{"formula": "Ti₂FeNiPt₂Al₂", "sg": "P-4m2, no. 115", "xc": "r2SCAN", "energy above hull [meV/atom]": 0.0, "cohesive energy [eV/atom]": 5.47, "states at Fermi level [per eV per atom]": 0.51, "unenhanced Sommerfeld coefficient [mJ/(mol K²)]": 9.52, "density [g/cm³]": 9.76, "formation energy with spin-orbit coupling [eV/atom]": -0.810}
{"formula": "Y₄Fe₄Al", "sg": "C2/m, no. 12", "xc": "r2SCAN", "energy above hull [meV/atom]": 124, "cohesive energy [eV/atom]": 4.30, "states at Fermi level [per eV per atom]": 0.52, "unenhanced Sommerfeld coefficient [mJ/(mol K²)]": 10.98, "density [g/cm³]": 5.33}
{"formula": "TiVGeC", "sg": "P6₃mc, no. 186", "xc": "r2SCAN", "energy above hull [meV/atom]": 11, "cohesive energy [eV/atom]": 5.92, "states at Fermi level [per eV per atom]": 0.43, "unenhanced Sommerfeld coefficient [mJ/(mol K²)]": 4.04, "density [g/cm³]": 6.10}
{"formula": "Zr₃Ni₂RhZn₃", "sg": "P-62m, no. 189", "xc": "r2SCAN", "energy above hull [meV/atom]": 36, "cohesive energy [eV/atom]": 4.53, "states at Fermi level [per eV per atom]": 0.67, "unenhanced Sommerfeld coefficient [mJ/(mol K²)]": 14.13, "density [g/cm³]": 8.06}
{"formula": "Mg₄Rh₃", "sg": "I4/mmm, no. 139", "xc": "r2SCAN", "energy above hull [meV/atom]": 6, "cohesive energy [eV/atom]": 3.76, "states at Fermi level [per eV per atom]": 0.42, "unenhanced Sommerfeld coefficient [mJ/(mol K²)]": 7.00, "density [g/cm³]": 6.15}
{"formula": "ZnMnHfS4", "sg": "Imma", "xc": "r2SCAN", "energy above hull [meV/atom]": 51, "cohesive energy [eV/atom]": 4.59, "states at Fermi level [per eV per atom]": 0.04, "unenhanced Sommerfeld coefficient [mJ/(mol K²)]": 0.70, "density [g/cm³]": 5.00, "formation energy with spin-orbit coupling [eV/atom]": -1.322}
{"formula": "ScHf₃Mn₈", "sg": "Cm, no. 8", "xc": "r2SCAN", "energy above hull [meV/atom]": 36, "cohesive energy [eV/atom]": 4.22, "states at Fermi level [per eV per atom]": 0.64, "unenhanced Sommerfeld coefficient [mJ/(mol K²)]": 18.2, "density [g/cm³]": 8.78, "formation energy with spin-orbit coupling [eV/atom]": -0.145}
{"formula": "PbTe3", "sg": "P4/mmm", "xc": "r2SCAN+rVV10", "energy above hull [meV/atom]": 63, "cohesive energy [eV/atom]": 2.84, "states at Fermi level [per eV per atom]": 0.34, "unenhanced Sommerfeld coefficient [mJ/(mol K²)]": 3.24, "density [g/cm³]": 7.40, "formation energy with spin-orbit coupling [eV/atom]": -0.144}
{"formula": "Y₄ZnS₃", "sg": "I4/mmm, no. 139", "xc": "r2SCAN", "energy above hull [meV/atom]": 11, "cohesive energy [eV/atom]": 5.15, "states at Fermi level [per eV per atom]": 0.31, "unenhanced Sommerfeld coefficient [mJ/(mol K²)]": 5.76, "density [g/cm³]": 4.86}
{"formula": "GaAlGe", "sg": "Pnma, no. 62", "xc": "r2SCAN", "energy above hull [meV/atom]": 133, "cohesive energy [eV/atom]": 3.30, "states at Fermi level [per eV per atom]": 0.25, "unenhanced Sommerfeld coefficient [mJ/(mol K²)]": 1.74, "density [g/cm³]": 4.71}
{"formula": "La₃NiIr₂Zn₃", "sg": "P-62m, no. 189", "xc": "r2SCAN", "energy above hull [meV/atom]": 15, "cohesive energy [eV/atom]": 4.47, "states at Fermi level [per eV per atom]": 0.60, "unenhanced Sommerfeld coefficient [mJ/(mol K²)]": 12.78, "density [g/cm³]": 9.51, "formation energy with spin-orbit coupling [eV/atom]": -0.554}
{"formula": "NbRuGe", "sg": "Pnma, no. 62", "xc": "r2SCAN", "energy above hull [meV/atom]": 12, "cohesive energy [eV/atom]": 6.00, "states at Fermi level [per eV per atom]": 0.73, "unenhanced Sommerfeld coefficient [mJ/(mol K²)]": 5.16, "density [g/cm³]": 9.54}
{"formula": "Fe₅NiPt₄", "sg": "Pmmm, no. 47", "xc": "r2SCAN", "energy above hull [meV/atom]": 15, "cohesive energy [eV/atom]": 5.36, "states at Fermi level [per eV per atom]": 0.60, "unenhanced Sommerfeld coefficient [mJ/(mol K²)]": 14.2, "density [g/cm³]": 13.82, "formation energy with spin-orbit coupling [eV/atom]": -0.276}
{"formula": "RhIrSb6", "sg": "C2/m", "xc": "r2SCAN+rVV10", "energy above hull [meV/atom]": 0.0, "cohesive energy [eV/atom]": 4.19, "states at Fermi level [per eV per atom]": 0.001, "unenhanced Sommerfeld coefficient [mJ/(mol K²)]": 0.016, "density [g/cm³]": 8.51, "formation energy with spin-orbit coupling [eV/atom]": -0.404}
{"formula": "LaNi₂Ga", "sg": "R-3m, no. 166", "xc": "r2SCAN", "energy above hull [meV/atom]": 3, "cohesive energy [eV/atom]": 4.53, "states at Fermi level [per eV per atom]": 0.69, "unenhanced Sommerfeld coefficient [mJ/(mol K²)]": 6.48, "density [g/cm³]": 7.43}
{"formula": "ZrFeSi", "sg": "P4/nmm, no. 129", "xc": "r2SCAN", "energy above hull [meV/atom]": 5, "cohesive energy [eV/atom]": 5.71, "states at Fermi level [per eV per atom]": 0.47, "unenhanced Sommerfeld coefficient [mJ/(mol K²)]": 3.30, "density [g/cm³]": 6.20}
{"formula": "Ti₈Ga₄CN₃", "sg": "P-3m1, no. 164", "xc": "r2SCAN", "energy above hull [meV/atom]": 2, "cohesive energy [eV/atom]": 5.63, "states at Fermi level [per eV per atom]": 0.41, "unenhanced Sommerfeld coefficient [mJ/(mol K²)]": 15.5, "density [g/cm³]": 5.69}
{"formula": "BaPdIn", "sg": "Pbcm, no. 57", "xc": "r2SCAN", "energy above hull [meV/atom]": 37, "cohesive energy [eV/atom]": 3.50, "states at Fermi level [per eV per atom]": 0.52, "unenhanced Sommerfeld coefficient [mJ/(mol K²)]": 3.69, "density [g/cm³]": 7.12}
{"formula": "Y6PdZn", "sg": "I4/mmm", "xc": "r2SCAN", "energy above hull [meV/atom]": 74, "cohesive energy [eV/atom]": 4.06, "states at Fermi level [per eV per atom]": 0.98, "unenhanced Sommerfeld coefficient [mJ/(mol K²)]": 18.48, "density [g/cm³]": 5.22}
{"formula": "Ca₂YHfAs₄", "sg": "P2/m, no. 10", "xc": "r2SCAN", "energy above hull [meV/atom]": 58, "cohesive energy [eV/atom]": 4.66, "states at Fermi level [per eV per atom]": 0.32, "unenhanced Sommerfeld coefficient [mJ/(mol K²)]": 5.92, "density [g/cm³]": 5.55, "formation energy with spin-orbit coupling [eV/atom]": -1.399}
{"formula": "CoIr", "sg": "Pmma, no. 51", "xc": "r2SCAN", "energy above hull [meV/atom]": 39, "cohesive energy [eV/atom]": 5.89, "states at Fermi level [per eV per atom]": 0.94, "unenhanced Sommerfeld coefficient [mJ/(mol K²)]": 4.44, "density [g/cm³]": 16.5, "formation energy with spin-orbit coupling [eV/atom]": 0.032}
{"formula": "ZrPt₉Sn₂", "sg": "P4/mmm, no. 123", "xc": "r2SCAN", "energy above hull [meV/atom]": 0.0, "cohesive energy [eV/atom]": 5.92, "states at Fermi level [per eV per atom]": 0.27, "unenhanced Sommerfeld coefficient [mJ/(mol K²)]": 7.6, "density [g/cm³]": 17.69, "formation energy with spin-orbit coupling [eV/atom]": -0.601}
{"formula": "SrPdZn", "sg": "P-6m2, no. 187", "xc": "r2SCAN", "energy above hull [meV/atom]": 7, "cohesive energy [eV/atom]": 3.02, "states at Fermi level [per eV per atom]": 0.39, "unenhanced Sommerfeld coefficient [mJ/(mol K²)]": 2.73, "density [g/cm³]": 5.98}
{"formula": "Fe₆GaGe", "sg": "P4/mmm, no. 123", "xc": "r2SCAN", "energy above hull [meV/atom]": 49, "cohesive energy [eV/atom]": 4.39, "states at Fermi level [per eV per atom]": 0.54, "unenhanced Sommerfeld coefficient [mJ/(mol K²)]": 10.24, "density [g/cm³]": 8.19}